DFT results

CeMnGe [P4/nmm] | r2SCAN meta-GGA | conventional cell volume (6 atoms): 115.5 Å³
MnSnTaS6 [P3m1] | optPBE-vdW | conventional cell volume (Z = 1): 189.8 Å³
Al6As5P [Cm] | PET-OMat-S (machine-learned potential) | conventional cell volume: 553.7 Å³ | number of formula units Z: 2
Lu(OH)3 [P1] | r2SCAN+D4 | conventional cell volume (Z = 1): 68.74 Å³ | volume per atom: 9.820 Å³